MACE-MPA-0 (machine-learned potential) run on In2AlAs3 in Cmcm finished: conventional cell volume = 524.4 Å³, number of formula units Z = 4, volume per atom = 21.85 Å³
r2SCAN meta-GGA run on CuPN2 in No. 166 finished: conventional cell volume (hexagonal axes, Z = 3) = 107.4 Å³
PET-MAD-S 1.6 (machine-learned potential) run on BaPdAgSb2 in No. 129 finished: conventional cell volume = 256.6 Å³, number of formula units Z = 2
r2SCAN meta-GGA run on Cu3Au in No. 139 finished: conventional cell volume = 104.3 Å³, number of formula units Z = 2
DFT (PBEsol) run on YScN2 in No. 123 finished: conventional cell volume = 51.34 Å³, number of formula units Z = 1
r2SCAN meta-GGA run on Zr4GeN2S in No. 187 finished: conventional cell volume (8 atoms) = 123.5 Å³, volume per atom = 15.44 Å³
DFT (PBEsol) run on CuAgHgSnTe4 in No. 5 finished: conventional cell volume = 496.7 Å³, number of formula units Z = 2
r2SCAN meta-GGA run on MnAu7 in No. 139 finished: conventional cell volume (16 atoms) = 276.2 Å³, volume per atom = 17.26 Å³
SevenNet-0 (machine-learned potential) run on Tl2TiF6 in No. 164 finished: conventional cell volume = 157.1 Å³, number of atoms in the cell = 9
SevenNet-l3i5 (machine-learned potential) run on CdZn5STe5 in No. 156 finished: conventional cell volume (12 atoms) = 350.1 Å³
rev-vdW-DF2 run on GeGaSbS4 in No. 160 finished: conventional cell volume (hexagonal axes, Z = 3) = 449.8 Å³, volume per atom = 21.42 Å³
r2SCAN meta-GGA run on LiZn2ScO4 in No. 82 finished: conventional cell volume = 192.1 Å³, number of formula units Z = 2
DFT (PBE) run on Co4SiGe3 in No. 8 finished: conventional cell volume = 210.8 Å³, number of formula units Z = 2, volume per atom = 13.17 Å³
r²SCAN+rVV10 run on Hg3TaClF5 in No. 8 finished: conventional cell volume (20 atoms) = 370.8 Å³
SCAN+rVV10 run on thortveitite-type Zn2P2O7 finished: conventional cell volume (Z = 2) = 233.1 Å³
HSEsol+SOC run on Zn2InSb2 in No. 139 finished: conventional cell volume = 243.0 Å³, number of formula units Z = 2